Simulation summary

DFT (r2SCAN) run on BaZnO2 (barium zincate) (space group P3121) finished: ε(0) = 13.6
DFT (r2SCAN) run on Eu2B5O9Cl (space group Pnn2) finished: calculated direct gap E_g^dir = 1.11 eV
r2SCAN+rVV10 run on CoFeSe4 (space group P2/m) finished: total magnetic moment per atom = 0.00 μB per atom
r2SCAN+rVV10 run on Cl4F2OsRb2 (space group I4/mmm) finished: rubidium 4p occupation number per atom = 6.0, centre of gravity of the occupied Rb 4p states with respect to the top of the valence band = -10.19 eV, osmium 5d occupation number per atom = 5.8, centre of gravity of the occupied Os 5d states with respect to the top of the valence band = -3.65 eV, chlorine 3p occupation number per atom = 5.5, centre of gravity of the occupied Cl 3p states with respect to the top of the valence band = -3.36 eV
r2SCAN+rVV10 run on a-Si–B–Al–O (18.2 at.% Si, 16.4 at.% B, 1.8 at.% Al and 63.6 at.% O) (remark: a learned potential made the glass; the cells have voids) finished: vibrational specific heat (harmonic, T = 500 K) = 1.06 J/g·K, vibrational specific heat (harmonic, T = 600 K) = 1.14 J/g·K
r2SCAN+D3(BJ)-ATM run on thortveitite-type indium germanate, Si incorporated on the Ge sublattice (Si_{Ge}), 1/6 substitution finished: energy of substitution = -3.65 eV
DFT (r2SCAN) run on Tb2MgGe2 (space group P4/mbm) finished: C_abs/V of a small sphere in water (400–700 nm) = 11 μm²/μm³, C_abs/V of a small sphere in water (700–1350 nm) = 4.8 μm²/μm³
r2SCAN+U run on BaF5Mn (space group P212121), evaluated at temperature T = 300 K finished: lattice thermal conductivity = 1.0 W m-1 K-1, lattice thermal conductivity κ_pure of isotopically pure material = 1.0 W m-1 K-1, lattice contribution to the thermal conductivity with 100 nm grains = 0.93 W m-1 K-1, phonon thermal diffusivity = 0.40 mm²/s, isochoric heat capacity Cv = 2.51 MJ/(m³ K), anharmonic phonon linewidth as a percentage of phonon frequency (weighted by heat capacity) = 4.9
r2SCAN with HSE06 band edges run on ordered Sn0.5Ge0.5O2 (space group Cmmm), H interstitial (H_{i}) finished: (+/0) level relative to the valence band maximum = 2.95 eV, (+/0) level's depth below the conduction band minimum = 0.02 eV
r2SCAN+rVV10 shifted to the HSE06 gap run on Br6CdRb2Tl2 (space group C2/m) finished: photon energy hν at the 1 per micron onset of direct absorption = 4.06 eV, calculated absorption onset relative to the band gap = 0.29 eV, photon energy hν at the 10 per micron onset of direct absorption = 4.32 eV, coefficient of direct absorption for 589 nm light = 0.00 per μm, ideal solar cell efficiency for a 0.5 μm thick absorber with direct absorption only = 0.0 %
DFT (r2SCAN) run on Ir3Lu5 (space group P63/mcm) finished: lutetium 5d occupation number per atom = 2.1, mean energy of the filled lutetium 5d states measured from the Fermi level = -2.76 eV, lutetium 4f occupation number per atom = 14, mean energy of the filled lutetium 4f states measured from the Fermi level = -4.84 eV, iridium 5d occupation number per atom = 8.1, mean energy of the filled iridium 5d states measured from the Fermi level = -2.76 eV
hybrid DFT (HSE06) run on Br2Cl4Rb2V (space group I4/mmm) finished: maximum absolute site-projected moment within V spheres = 0.96 Bohr magnetons
DFT (r2SCAN) run on In21La4Pd10 (space group C2/m) finished: 450 nm reflectance = 56 %, 550 nm reflectance = 61 %, 633 nm reflectance = 62 %, 650 nm reflectance = 62 %
DFT (r2SCAN) run on NbO2 (niobium dioxide) (space group C2/m) finished: intraband plasma frequency = 0.47 eV, √⟨v_F²⟩ = 1.02 ×10⁵ m/s, resistivity–mean free path product (ρλ) = 241 ×10⁻¹⁶ Ω m², ω_p,min = 0.32 eV, largest intraband plasma frequency = 0.56 eV, ρλ product along the best axis = 182 ×10⁻¹⁶ Ω m²
rVV10 run on Pb2Sb2S3Po2 (space group P-3m1) finished: ρ = 7.168 g cm⁻³, mean nearest-neighbour (NN) spacing = 3.028 Å, length of lattice vector a = 4.296 Å, c = 16.99 Å, average Sb-site bond length (6 nearest neighbors) = 3.050 Å
DFT (r2SCAN) run on Al3Ni2Y (space group P6/mmm) (remark: metallic, and in good metals electrons carry most of the heat) finished: K/G = 1.45, longitudinal acoustic velocity = 6.82 km s⁻¹, transverse elastic wave velocity v_t = 4.09 km s⁻¹, average sound velocity = 4.52 km s⁻¹, Debye temperature (Θ_D) = 538 K, minimal lattice thermal conductivity (k_min) = 1.3 W m-1 K-1